First-principles data

With SevenNet-l3i5 (machine-learned potential), we obtain for InGa3AlAs5 [R3m] a VRH shear modulus G of 27.97 GPa, a Hill-averaged Young's modulus of 72.14 GPa, a C11 of 97.87 GPa, a C12 of 37.68 GPa, a C13 of 34.86 GPa and a C33 of 103.6 GPa.
Calculations on CsSrAsS4 [P2_1/m] with r²SCAN+rVV10 yield a V_zz(Cs) of 5.94 ×10²¹ V/m², an EFG asymmetry parameter η at the Cs site of 0.77, a size of the Cs NMR quadrupolar coupling C_Q of 0.492 MHz, a frequency of the uppermost Cs NQR line of 0.099 MHz, a V_zz(Sr) of -3.39 ×10²¹ V/m² and an EFG asymmetry parameter η at the Sr site of 0.78.
Calculations on La2MgPd2 [P4/mbm] with r2SCAN meta-GGA yield a product of resistivity and electron mean free path along the least favourable axis of 21.7 ×10⁻¹⁶ Ω m².
Calculations on VMoNbS6 [Cm] (+2% biaxial strain in the (001) plane) with r2SCAN meta-GGA yield a density of states N(E) averaged over approximately E_F ± 0.2 eV of 0.420 states/eV per atom.
With r2SCAN meta-GGA, we obtain for ScHfTi [Cmcm] a bare Drude plasma energy of 2.77 eV, a smallest eigenvalue of the unscreened plasma frequency tensor of 2.42 eV, a lowest plasmon energy of 8.73 eV, a solar absorptance at zero transmittance of 43 %, a luminous transmittance of a 10 nm thick film of 20 % and a hyperbolic spectral bandwidth Δ(ħω) of 0.00 eV.
Calculations on La2Pt4AlGe3 [P-4m2] with r2SCAN meta-GGA yield a La-5d N(E_F) per eV per La atom of 0.75, a La-4f N(E_F) per eV per La atom of 0.084, a Pt-5d N(E_F) per eV per Pt atom of 0.34, an Al-3p N(E_F) per eV per Al atom of 0.50, a Ge-4s N(E_F) per eV per Ge atom of 0.031 and a Ge-4p N(E_F) per eV per Ge atom of 0.41.
Calculations on Si replacing B in cubic boron arsenide [F-43m] with HSE06 hybrid DFT (remark: shallow levels aren't counted) yield a charge state with the lowest formation energy at every E_F in the gap of 1 e.
With r2SCAN meta-GGA, we obtain for Hf4TiIn3 [P4/mmm] a Hf-5d N(E_F) per eV per Hf atom of 1.14, a Ti-3d N(E_F) per eV per Ti atom of 0.96, an In-5s N(E_F) per eV per In atom of 0.027 and an In-5p N(E_F) per eV per In atom of 0.31.
With r²SCAN+rVV10, we obtain for HfSe2 [R-3m] a conduction-band effective mass parallel to the ab plane of 0.34 m₀ and a conduction-band effective mass along c of 0.85 m₀.
With r2SCAN meta-GGA, we obtain for LaCu3Zn2 [Cmmm] a ħω_p of 4.74 eV, an rms band velocity at the Fermi level of 5.26 ×10⁵ m/s, a product of electrical resistivity ρ and carrier mean free path λ of 12.2 ×10⁻¹⁶ Ω m², a minimum plasma energy ħω_p of 4.18 eV, a maximum plasma frequency of 5.63 eV and a best-axis ρλ of 9.16 ×10⁻¹⁶ Ω m².
With r²SCAN+rVV10, we obtain for tetragonal Pb2ZrTiO6(100) [perovskite (110)] with an orthorhombic Co2Si(101) overlayer a shortest interatomic distance across the interface of 1.69 Å and a dipole potential step across the interface of 0.91 eV.
With r2SCAN meta-GGA, we obtain for CrCo2Ga [I4/mmm] a density of states N(E) averaged over approximately E_F ± 0.4 eV of 0.815 states/eV per atom, an electron spin polarization in an energy window around E_F of 57.38 %, an ω_max(Γ) of the simulation cell of 289.6 cm^-1 and a max. atomic spin moment m_s of 1.700 μB.
With HSE06 hybrid DFT, we obtain for a Mg–Ba defect pair (Mg_Hf–Ba_Hf) in m-hafnia (remark: the host may rearrange around Ba_Hf–Mg_Hf(0); the host may rearrange around Ba_Hf–Mg_Hf(-2)) a (2-/0) defect level above the top of the valence band of 1.23 eV and a (2-/0) defect level below the bottom of the conduction band of 4.46 eV.
With r²SCAN+U, we obtain for CaMnRuO6 [P312] (at 300 K) a median mean free path of heat-carrying phonons of 21 nm, a median group velocity v_g of the heat carriers of 3.2 km s⁻¹ and a median phonon scattering time for heat-carrying modes of 5.9 ps.
With r²SCAN with HSE06 band edges, we obtain for N replacing O in lanthanum zirconate (La2Zr2O7) [C2/m] (site 4i at 0.44 0 0.72) an E_ZPL (electron capture, initial charge 0) of 3.58 eV, a relaxation energy for electron capture in charge state 0 of 1.25 eV, an average phonon energy for electron capture in charge state 0 of 51 meV, a Huang–Rhys factor S (lower bound, electron capture, q = 0) of 24.4 and a PL peak position for radiative electron capture by the 0 charge state of 2.32 eV.
Calculations on IrSc on amorphous Al2O3 with r²SCAN with HSE06 band edges (remark: a learned potential made the glass; doubtful) yield a Φ_Bp of 4.754 eV.